DFT results

Formula; Symmetry; Case; Method; Remark; Result
Cs2CdGeS4; Fddd; -; r²SCAN+rVV10; -; formation energy -1.02 eV per atom
Mn5As4; Cmc21; -; r²SCAN; -; volume 17.3 Å³ per atom
a-(SnO2)0.696(WO3)0.217(Al2O3)0.087; -; -; r²SCAN+rVV10; a learned potential made the glass; density 6.13 g/cm³
CaHfTiPt2; I-4m2; -; r²SCAN; -; "plasma frequency 2.82 eV; rms Fermi velocity 3.76 ×10⁵ m/s; resistivity times mean free path 25.3 ×10⁻¹⁶ Ω m²; lowest plasma frequency 2.59 eV; highest plasma frequency 3.23 eV; resistivity times mean free path along best axis 18.5 ×10⁻¹⁶ Ω m²"
CsAg5Cl8; P-1; -; HSE06; -; "sizes of the largest moments within atomic spheres (Ag) 0.31 μB; sizes of the largest moments within atomic spheres (Cl) 0.14 μB"
Ga8N4P2SbAs; Cm; -; PET-OMat-S (machine-learned potential); -; lowest optical phonon at the zone centre (negative if imaginary) 17.08 cm⁻¹
ordered Ta0.5Nb0.5GeSi; C2/m; -; AM05; doubtful: it includes the strain energy of another functional's geometry; formation energy -0.44 eV per atom
Bi2Te1.467Se1.533; R-3m; random-alloy phase; r²SCAN+rVV10; -; "mean nearest neighbour distances (Bi–Te) 3.12 Å; mean nearest neighbour distances (Bi–Se) 3.00 Å"
CsLiSO4; Pnma; Cs vacancy; r²SCAN with HSE06 band edges; "further charges may be stable; The perfect crystal gains by a distortion that a defect or a carrier set off in another calculation, so it is probably unstable at 0 K, and these numbers are for the undistorted form"; "unpaired electrons (charge 0) 1; unpaired electrons (charge -1) 0.00"
CoS6F2; P-1; -; r²SCAN+rVV10; -; "gap slope with pressure -116 meV/GPa; calculated gap slope with log volume 2.39 eV; calculated least direct gap slope with log volume 2.48 eV; log moment slope with log volume 0.09; hydrostatic bulk modulus 20.6 GPa"
ordered Cu2NiSi0.5Ge0.5O5; Cm; +2.25% [001] uniaxial strain, lateral dimensions fixed; PBEsol; doubtful: two programs disagree under PBEsol; magnetic moment 0.23 μB per atom
MnFe2Al3; P4/mmm; at 12 GPa; PET-OMat-S (machine-learned potential); -; lowest optical phonon at the zone centre (negative if imaginary) 183.8 cm⁻¹
half-Heusler ErPtSb(311); -; outermost layer Er, subsurface Sb; r²SCAN; -; work function 2.94 eV
ordered Cs1.5Na0.5CuCl3; P-3m1; -; r²SCAN+rVV10 shifted to the HSE06 gap; -; "refractive index at 589 nm (across c) 1.61; refractive index at 589 nm (along c) 1.58"
L12 Fe3Ga; Pm-3m; +1% biaxial strain in the (001) plane; vdW-DF2; -; lowest optical phonon at the zone centre (negative if imaginary) 155.2 cm⁻¹
CaMgGe2O6; C2/c; Ge(Mg) center; r²SCAN with HSE06 band edges; further charges may be stable; emission width at 300 K (hole capture at charge 0) 0.72 eV